* Ca2NiFeO6 in C2/m: HSE06 computed gap of one spin 2.43 eV
* strontium aluminum tin oxide Sr₃Al₂SnO₉ in P3̄m1, No. 164: HSE06 computed gap of one spin 6.02 eV
* Sr2Ca2MnFe3O12 in Pm: HSE06 computed gap of one spin 1.98 eV
* silver zirconium fluoride Ag₃ZrF₈ in Pm3̄m, No. 221: HSE06 computed gap of one spin 5.09 eV
* sodium lead manganese bromide NaPb₂MnBr₈ in P2/m, No. 10: HSE06 computed gap of one spin 3.85 eV